DFT results

At the PBEsol level, Mg3BN3 (P4/mmm) shows a Voigt–Reuss–Hill shear modulus of 51.61 GPa, a Hill-averaged Young's modulus of 135.5 GPa, a ΔE relative to P63/mmc of 26.20 meV atom⁻¹, a ν<sub>VRH</sub> of 0.313 and a speed of sound (longitudinal, polycrystalline) of 8.227 km/s.